Computed values

- tetragonal ordered CuIn₀.₅Al₀.₅Se₂ [I4̄, tetragonal]: r2SCAN net moment 0.00 μB/atom
- orthorhombic PdCa₃ [Pnma, orthorhombic]: r2SCAN electrons per atom (filled shells, Pd 4d) 9.7, band centre from the Fermi level (filled shells, Pd 4d) -2.97 eV
- monoclinic Ga₇Au₄Mg₃ [C2/m, monoclinic]: r2SCAN width of hyperbolic range 0.00 eV, mean interband ε2 from 800 to 2500 nm 69
- Mn2CrTaO6 [R3]: r2SCAN+U rms displacement at 298 K (O, c) 0.081 Å, rms displacement at 298 K (O, perpendicular to c) 0.073 Å
- trigonal ThTe₂ [P3̄m1, trigonal]: HSE06+D3 volume 36.9 Å³/atom
- tetragonal ordered MgSn₀.₅Si₀.₅P₂ [I4̄, tetragonal], temperature: 300, mass of: P, mass: 74.9: Boltzmann equation in r2SCAN, with P's mass set to 74.9 mean lattice thermal conductivity at 300 K by the Boltzmann equation in r2SCAN, with one element's mass changed 17.49 W/(m K), lattice thermal conductivity in its best direction at 300 K by the Boltzmann equation in r2SCAN, with one element's mass changed 17.81 W/(m K), lattice thermal conductivity in its worst direction at 300 K by the Boltzmann equation in r2SCAN, with one element's mass changed 17.33 W/(m K), ratio of the best direction's lattice thermal conductivity to the worst's at 300 K by the Boltzmann equation in r2SCAN, with one element's mass changed 1.03, mean lattice thermal conductivity with one isotope of each element at 300 K by the Boltzmann equation in r2SCAN, with one element's mass changed 17.93 W/(m K), mean width of the phonons, as a share of their frequency, at 300 K by the Boltzmann equation in r2SCAN, with one element's mass changed 0.54 %
- (0001) rhombohedral Rh₃Er₂Si surface [R3̄m, rhombohedral], top layer half a layer of Si, then Er: r2SCAN surface energy 1.99 J/m2
- hexagonal Al₃Ta₅C [P6₃/mcm, hexagonal]: LDA shear modulus 133 GPa, Young's modulus 328 GPa
- orthorhombic Pd₄La₃Sb₄ [Immm, orthorhombic]: r2SCAN nearest neighbours (Pd–Sb) 2.56 Å, nearest neighbours (La–Pd) 3.30 Å
- rhombohedral IrMn₃Hf₂ [R3̄m, rhombohedral], ++− spin pattern: LDA (remark: doubtful) volume 13.9 Å³/atom
- tetragonal TaZr₂ScO [P4/mmm, tetragonal]: r2SCAN quadrupole coupling size (Zr) 11.6 MHz, highest NQR line (Zr) 3.43 MHz, field gradient Vzz (Ta) 4.72 ×10²¹ V/m², field gradient's asymmetry (Ta) 0.00, quadrupole coupling size (Ta) 362 MHz, highest NQR line (Ta) 77.5 MHz
- Li2YScAg2In2 [P-4m2]: r2SCAN nearest neighbours (Ag–In) 2.88 Å, nearest neighbours (Li–In) 2.88 Å, nearest neighbours (Li–Sc) 2.88 Å, nearest neighbours (Sc–Ag) 2.88 Å, nearest neighbours (Y–Ag) 2.97 Å